When trigonal Pd<sub>2</sub>ZrO<sub>6</sub> [#162] (ε = +1% along [1-100], all other strain components zero) is calculated with DFT-PBEsol (remark: doubtful), the static dielectric constant is 24.0.

When trigonal Cd<sub>3</sub>Hf<sub>9</sub>CN<sub>2</sub> [#164] is calculated with SevenNet-0 (machine-learned potential), the elastic constant C44 is 80.96 GPa, the Poisson's ratio (Hill average) is 0.338, the longitudinal speed of sound in a polycrystal is 4.090 km/s, the transverse speed of sound in a polycrystal is 2.026 km/s and the elastic Debye temperature is 257.2 K.

When cubic Ga<sub>4</sub>Ir<sub>4</sub>Ba<sub>3</sub> [#217] is calculated with DFT-r2SCAN, the states at the Fermi level per eV per atom of its element (Ba 5d) is 0.56, the states at the Fermi level per eV per atom of its element (Ir 5d) is 0.93, the states at the Fermi level per eV per atom of its element (Ga 4s) is 0.13 and the states at the Fermi level per eV per atom of its element (Ga 4p) is 0.55.

We ran r²SCAN+rVV10 with HSE06 band edges on Immm Sr2PdO3(001) on Fm-3m Rb2O(111) and found that its valence offset (film less substrate) is -0.532 eV and its conduction offset (film less substrate) is -1.25 eV.

When cubic EuNaFr<sub>2</sub>Br<sub>6</sub> [#225] is calculated with r²SCAN+rVV10, the field gradient Vzz (Fr) is -0.56 ×10²¹ V/m², the field gradient's asymmetry (Fr) is 0.00, the field gradient Vzz (Na) is 0.007 ×10²¹ V/m², the field gradient's asymmetry (Na) is 0.00, the quadrupole coupling size (Na) is 0.017 MHz and the highest NQR line (Na) is 0.009 MHz.

When RhPdAs [P4/nmm] is calculated with r²SCAN+SOC, the formation energy is -0.49 eV per atom.

We ran DFT-r2SCAN on rhombohedral Ag<sub>4</sub>MgCa<sub>2</sub>Sr [#166] and found that its shear modulus is 9.0 GPa, its Young's modulus is 24.7 GPa, its Poisson ratio is 0.37, its density is 5.19 g/cm³, its hydrostatic bulk modulus is 27.1 GPa and its universal anisotropy index is 0.68.

When tetragonal NiRh<sub>2</sub>LiC [#123] is calculated with WC, the density of states within about 0.2 eV of the Fermi level is 0.841 states/eV per atom.

We ran DFT-r2SCAN on orthorhombic AuBaGe<sub>2</sub> [#63] and found that its permittivity at 633 nm (ε1) is 0.36 and its permittivity at 633 nm (ε2) is 13.

We ran r²SCAN+rVV10 on a (30-2)-oriented triclinic SnZnCu<sub>2</sub>Te<sub>2</sub>Se<sub>2</sub> surface [#1] (remark: may be polar) and found that its surface energy is 0.55 J/m².

We ran r²SCAN+D3(BJ) on PtNiTe4 [P2/m] and found that its density of states within about 0.4 eV of the Fermi level is 0.455 states/eV per atom.

When Fm-3m NdSe(100) on F-43m AlSb(110) is calculated with r²SCAN+rVV10 with HSE06 band edges (remark: this method failed a lab check: a barrier's change between two metals on one substrate; 4f levels left out), the electron barrier is 1.15 eV and the hole barrier is 0.402 eV.

We ran PET-OMat-S (machine-learned potential) on tetragonal Mn<sub>3</sub>CrNb<sub>4</sub> [#123] and found that its volume is 14.6 Å³ per atom.

We ran DFT-HSE06 on monoclinic Mn<sub>4</sub>Co<sub>2</sub>CaO<sub>12</sub> [#5] and found that its computed least direct gap is 3.52 eV.

When tetragonal Pb<sub>2</sub>AgCsCl<sub>7</sub> [#119] is calculated with r²SCAN+rVV10, the field gradient Vzz (Cs) is -0.61 ×10²¹ V/m², the field gradient's asymmetry (Cs) is 0.00, the quadrupole coupling size (Cs) is 0.051 MHz, the highest NQR line (Cs) is 0.011 MHz, the field gradient Vzz (Ag) is -3.47 ×10²¹ V/m² and the field gradient's asymmetry (Ag) is 0.00.

When RhBiSb [P21/c] is calculated with DFT-r2SCAN, the plasma frequency is 2.34 eV, the rms Fermi velocity is 4.11 ×10⁵ m/s, the resistivity times mean free path is 40.0 ×10⁻¹⁶ Ω m², the lowest plasma frequency is 2.18 eV, the highest plasma frequency is 2.45 eV and the resistivity times mean free path along best axis is 37.2 ×10⁻¹⁶ Ω m².

We ran r²SCAN+U and HSE06 on delafossite FeAgO<sub>2</sub> [#166] and found that its electronic permittivity is 6.12, its ionic permittivity is 7.36, its refractive index is 2.47, its birefringence is 0.133, its reflectance below the gap is 0.180 and its electronic polarisability is 7.51 Å³ per formula unit.

When a substitutional Ge impurity at the B site (Ge<sub>B</sub>) in monoclinic K<sub>4</sub>B<sub>10</sub>O<sub>19</sub>H<sub>4</sub> [#15] (8f site at (0.04, 0.34, 0.83), most favorable growth conditions for the defect) is calculated with r²SCAN with HSE06 band edges, the formation energy with Fermi level at valence band top (charge 0) is 2.91 eV and the formation energy with Fermi level at valence band top (charge -1) is 6.97 eV.

We ran DFT-r2SCAN on PtGe4 [Ccce] and found that its nearest neighbours (Pt–Ge) is 2.57 Å.

We ran PET-OMat-S (machine-learned potential) on rhombohedral ZrSc<sub>2</sub>N<sub>2</sub> [#166] and found that its elastic constant C44 is 14.58 GPa and its Poisson's ratio (Hill average) is 0.331.

We ran r²SCAN with HSE06 band edges on the Cr–AlAs(110) interface (remark: this method failed a lab check: a barrier's change between two contacts on one III–V crystal; this method failed a lab check: a barrier's change between two nitrides or other such compounds on Si or Ge) and found that its electron barrier is 0.34 eV and its hole barrier is 1.65 eV.

When orthorhombic WO<sub>2</sub>F<sub>2</sub> [#26] is calculated with r²SCAN and r²SCAN+rVV10, the largest Pockels coefficient is 24.9 pm/V, the largest n3r is 132 pm/V and the largest n3r over the permittivity along the field is 18.3 pm/V.

When orthorhombic PbGaO<sub>4</sub>B [#62] is calculated with r²SCANh, the computed least direct gap is 4.48 eV, the density is 6.83 g/cm³ and the energy above competing phases is -25 meV/atom.

When Ca3AgIn3 [C2/m] is calculated with DFT-r2SCAN, the formation energy is -0.49 eV per atom.

We ran DFT-r2SCAN on monoclinic Tc<sub>2</sub>P<sub>3</sub> [#12] and found that its resistivity times mean free path along worst axis is 62.5 ×10⁻¹⁶ Ω m².

When monoclinic MgPbAg<sub>2</sub>F<sub>6</sub> [#14] is calculated with DFT-r2SCAN, the field gradient Vzz (Ag) is -4.24 ×10²¹ V/m², the field gradient's asymmetry (Ag) is 0.74, the field gradient Vzz (Pb) is 6.05 ×10²¹ V/m², the field gradient's asymmetry (Pb) is 0.28, the field gradient Vzz (Mg) is 0.34 ×10²¹ V/m² and the field gradient's asymmetry (Mg) is 0.81.

We ran r²SCAN with HSE06 band edges on a substitutional Zr impurity at the Tb site (Zr<sub>Tb</sub>) in rhombohedral TbLiSe<sub>2</sub> [#166] (in the growth regime where the defect forms most readily) (remark: further charges may be stable) and found that its formation energy with Fermi level in mid gap is -0.33 eV.

When a missing Ga atom (v<sub>Ga</sub>) in monoclinic ordered Sc<sub>0.25</sub>Ga<sub>0.75</sub>N [#8] (position 2a, x/a = 0.5, y/b = 0, z/c = 0.49) is calculated with DFT-HSE06 (remark: further charges may be stable), the transition level above valence band (-1/-2) is 1.73 eV, the transition level below conduction band (-1/-2) is 1.66 eV, the transition level above valence band (-2/-3) is 2.11 eV and the transition level below conduction band (-2/-3) is 1.28 eV.

When Ta2Nb2AsN3 [Pmm2] (-1.6% biaxial strain in the (001) plane) is calculated with DFT-r2SCAN (remark: without LO-TO splitting), the highest zone-center phonon frequency is 552 cm⁻¹.

When a TaO<sub>2</sub>(100) (P4<sub>2</sub>/mnm)/SrMg<sub>2</sub>Bi<sub>2</sub>(0001) (P-3m1) junction is calculated with r²SCAN+rVV10, the shortest distance across is 1.97 Å.

We ran r²SCAN+rVV10 on orthorhombic GaLa<sub>4</sub>SbO [#63] and found that its states at the Fermi level is 0.66 per eV per atom.

When a (311)-oriented C15 Rh<sub>2</sub>Yb surface (a half layer of Rh termination above Yb) is calculated with DFT-r2SCAN, the surface energy is 1.85 J/m².